Calculated properties

At the r2SCAN+rVV10 level, a configurationally random alloy of Cu<sub>2</sub>CdGeTe<sub>3</sub>Se (I-42m) shows an alloy mixing energy E<sub>mix</sub> of 10.3 meV atom⁻¹, a symmetric Margules parameter W of 0.110 eV per shared site, a density of 6.00 g/cm^3 and a unit-cell volume increase over the Vegard value of 0.0 %.
At the r²SCAN level, a configurationally random alloy of Ti<sub>0.625</sub>Ir<sub>0.375</sub>O<sub>2</sub> (Pbca) shows an alloy mixing energy E<sub>mix</sub> of 38.5 meV atom⁻¹, a symmetric Margules parameter W of 0.492 eV per shared site, a net spin magnetic moment per atom of 0.00 μB per atom, a density of 6.77 g/cm^3 and a unit-cell volume increase over the Vegard value of 0.1 %.
At the r²SCAN level, a configurationally random alloy of Ta<sub>0.5</sub>Cr<sub>0.5</sub> (Im-3m) shows an alloy mixing energy E<sub>mix</sub> of 180.8 meV atom⁻¹, a symmetric Margules parameter W of 0.723 eV per shared site, a density of 12.47 g/cm^3 and a unit-cell volume increase over the Vegard value of 0.8 %.
According to r2SCAN+rVV10, a configurationally random alloy of Mo<sub>0.629</sub>W<sub>0.371</sub>Se<sub>2</sub> (R3m) has an alloy mixing energy E<sub>mix</sub> of -1.2 meV atom⁻¹, a symmetric Margules parameter W of -0.015 eV per shared site, a density of 7.68 g/cm^3 and a unit-cell volume increase over the Vegard value of -0.1 %.